tetragonal In3SbSe2 (I4/mmm, tetragonal) was studied in r2SCAN+rVV10, where its reflectance (450 nm) equals 52 %, its reflectance (550 nm) equals 45 %, its reflectance (633 nm) equals 39 % and its reflectance (650 nm) equals 39 %.
Sb on Ge's site in Dy3CuGeSe7 (P63) (in the growth that favours it most) was studied in r2SCAN with HSE06 band edges, where its formation energy with Fermi level at valence band top (charge +1) equals 0.40 eV, its formation energy with Fermi level at valence band top (charge 0) equals 1.54 eV and its formation energy with Fermi level at valence band top (charge -1) equals 2.88 eV.
Within r2SCAN + spin-orbit coupling, free holes in trigonal Na2PdC2 (P-3m1, trigonal) (remark: The undoped crystal's own electrons and holes change the coefficient by 10 μV/K or more up to 10¹⁹ per cm³ at 900 K, and the second set's often at heavier doping and lower temperature too. Those values hang on the gap, and on giving electrons and holes the same relaxation time. r2SCAN usually makes a gap too narrow. HSE06 gives these bands a gap of 1.49 eV) is found to have a Seebeck coefficient at 600 K (doping 1e+18 per cm³) of 768 μV/K, a Seebeck coefficient at 600 K (doping 1e+19 per cm³) of 571 μV/K, a Seebeck coefficient at 600 K (doping 1e+20 per cm³) of 375 μV/K and a Seebeck coefficient at 600 K (doping 1e+21 per cm³) of 193 μV/K.
Within r2SCAN+rVV10, monoclinic TlPb5Cl11 (C2/m, monoclinic) is found to have an electrons per atom (filled shells, Tl 6s) of 2.0, a band centre from the valence band top (filled shells, Tl 6s) of -3.74 eV, an electrons per atom (filled shells, Tl 6p) of 0.6, an electrons per atom (filled shells, Pb 6s) of 2.0, a band centre from the valence band top (filled shells, Pb 6s) of -5.98 eV and an electrons per atom (filled shells, Pb 6p) of 1.2.
Ba2Br5 (Ibam) (-0.75% biaxial strain in the (001) plane) was studied in r²SCAN, where its longest distance from Br to its first shell of neighbours equals 3.906 Å and its strain normal to the (001) plane equals 0.296 %.
Within vdW-DF-cx, orthorhombic BaHfF6 (barium hexafluorohafnate) (Cmme, orthorhombic) (remark: doubtful: it relaxed to a cell whose proportions differ from the given one's by over 8%) is found to have a theoretical band gap of 6.9 eV.
Within r2SCAN+rVV10, orthorhombic SiS (silicon monosulfide) (Cmc2_1, orthorhombic) is found to have a mean phonon frequency (Si) of 364 cm-1 and a mean phonon frequency (S) of 246 cm-1.
monoclinic Y6InSe5 (C2/m, monoclinic) was studied in r2SCAN+rVV10, where its volume equals 25 Å³/atom.
orthorhombic Sr3Ni4Ir2As6 (Immm, orthorhombic) was studied in r²SCAN, where its nearest neighbours (Ni–As) equals 2.29 Å, its nearest neighbours (Ir–As) equals 2.43 Å, its nearest neighbours (Sr–As) equals 3.25 Å and its nearest neighbours (Sr–Ni) equals 3.31 Å.
trigonal TiV5Al2C4 (P3m1, trigonal) was studied in mBEEF (remark: doubtful: it includes the strain energy of another functional's geometry), where its formation energy equals -0.6 eV/atom.
Within r2SCAN+U+rVV10, rhombohedral CsHgCo2Br8 (R-3, rhombohedral) is found to have a formation energy of -0.7 eV/atom.
A B_{Ga} center in GaAs (gallium(III) arsenide) (defect formation energy minimized over growth conditions) was studied in r2SCAN with HSE06 band edges, where its formation energy with Fermi level at valence band top (charge 0) equals 1.05 eV and its formation energy with Fermi level at valence band top (charge -1) equals 3.06 eV.
Within r²SCAN, monoclinic Rb2TbGaSi4O12 (C2/c, monoclinic) is found to have a mean Bader charge (Rb) of 0.89 e, a mean Bader charge (Tb) of 2.29 e, a mean Bader charge (Ga) of 2.00 e, a mean Bader charge (Si) of 3.33 e and a mean Bader charge (O) of -1.62 e.
Mg2Rh4GaSi (P4/mmm) was studied in r²SCAN, where its nearest neighbours (Mg–Rh) equals 2.57 Å, its nearest neighbours (Rh–Si) equals 2.57 Å and its nearest neighbours (Rh–Ga) equals 2.63 Å.
tetragonal CuIn5Se4S4 (P-42m, tetragonal) was studied in r2SCAN + spin-orbit coupling (remark: The undoped crystal's own electrons and holes change the coefficient by 10 μV/K or more up to 10¹⁹ per cm³ at 600 K and up to 10²⁰ at 900 K, and the second set's often at heavier doping and lower temperature too. Those values, of which some even have their sign reversed, hang on the gap, and on giving electrons and holes the same relaxation time. r2SCAN usually makes a gap too narrow. HSE06 gives these bands a gap of 1.34 eV; The holes are so heavy that they may hop rather than move in bands, which the calculation assumes), where its undoped Seebeck coefficient (a, 600 K) equals -438 μV/K, its undoped Seebeck coefficient (a, 900 K) equals -291 μV/K, its undoped Seebeck coefficient (c, 600 K) equals -455 μV/K and its undoped Seebeck coefficient (c, 900 K) equals -302 μV/K.
orthorhombic SnGe4Si (Imm2, orthorhombic) was studied in LDA, where its shear modulus (Hill average) equals 50.00 GPa, its Young's modulus (Hill average) equals 121.1 GPa, its Poisson's ratio (Hill average) equals 0.211, its Vickers hardness (empirical estimate) equals 7.550 GPa, its longitudinal speed of sound in a polycrystal equals 5.109 km/s and its transverse speed of sound in a polycrystal equals 3.092 km/s.
Within r2SCAN+SOC, tetragonal AuAgIn (110) (I4mm, tetragonal) (7.6 Å thick film) (remark: doubtful: it includes the strain energy of another functional's geometry) is found to have a surface energy of 0.5 J/m2.
Within HSE06+D3(BJ), monoclinic C6H4ClNO (P2_1, monoclinic) (under an applied pressure of 1 GPa) (remark: doubtful) is found to have a hole mass (harmonic mean over directions) of 8.229 m_e.
tetragonal LaIn2Ge (P4/mmm, tetragonal) was studied in r²SCAN, where its bulk modulus equals 60 GPa.
Within r2SCAN+D3(BJ), Ba4Se3Te (I4/mmm) is found to have a lowest optical phonon at the zone centre (negative if imaginary) of 48.94 cm⁻¹, a mean electronic relative permittivity of 4.953, a long-wavelength refractive index (mean over directions) of 2.225 and a birefringence (extraordinary less ordinary index) of 0.000.
Within r²SCAN, wurtzite beryllium selenide ([1-100]–[11-20] shear strain: +1.5%) is found to have a theoretical band gap of 3.7 eV. As measured, unstrained BeSe (F-43m) has a band gap of 4.2 eV.
A S_{i} center in trigonal Bi2In4S9 (P-3c1, trigonal) (defect formation energy minimized over growth conditions) was studied in r2SCAN with HSE06 band edges (remark: further charges may be stable), where its formation energy with Fermi level at valence band top (charge -2) equals 4.31 eV.
rhombohedral B6Bi (R-3m, rhombohedral) was studied in GGA-PBEsol, where its volume equals 11 Å³/atom.
Within r²SCAN, CrB-type vanadium monoboride (Cmcm, orthorhombic) is found to have a mean phonon frequency (V) of 320 cm-1 and a mean phonon frequency (B) of 636 cm-1.
tetragonal SrAg4Al4 (I4/m, tetragonal) was studied in r²SCAN, where its elastic constant (C11) equals 98.3 GPa, its elastic constant (C12) equals 83.7 GPa, its elastic constant (C13) equals 28.7 GPa, its elastic constant (C33) equals 170 GPa, its elastic constant (C44) equals 29.7 GPa and its elastic constant (C66) equals 61.9 GPa.
Within GGA-PBEsol, rhombohedral KLiSn2Br6 (R3, rhombohedral) is found to have a volume of 32 Å³/atom.
ML BiOI on an Au(100) electrode was studied in r2SCAN+rVV10, where its unrelaxed work of separation equals 0.478 J/m², its spacing equals 3.08 Å, its work function of the contact equals 5.21 eV and its change of vacuum level on adding the sheet equals -0.753 eV.
orthorhombic V9Ti2Re (Cmmm, orthorhombic) ((010)-plane biaxial strain: +3%) was studied in HSE, where its theoretical band gap equals 0.0 eV.
rhombohedral GeSi7 (R3m, rhombohedral) was studied in HSE, where its theoretical least direct gap equals 1.99 eV, its density equals 2.74 g/cm³ and its energy above competing phases equals 7 meV/atom.
monoclinic Mn2(PO4)F (manganese(II) phosphate fluoride) (C2/c, monoclinic) was studied in r2SCAN+U, where its effective density of valence states at 300 K equals 4e+20 per cm³, its distance to the next valence band of its spin equals 0.00 eV and its distance to the valence top of the other spin equals 0.12 eV.
Within PET-OMat-S (machine-learned potential), monoclinic BaGd2Se3 (C2/m, monoclinic) is found to have a formation energy of -1.9 eV/atom.
Within r²SCAN, monoclinic RhPdCu3 (Cm, monoclinic) is found to have a nearest neighbours (Cu–Cu) of 2.52 Å, a nearest neighbours (Pd–Cu) of 2.56 Å, a nearest neighbours (Rh–Cu) of 2.56 Å and a nearest neighbours (Rh–Rh) of 2.58 Å.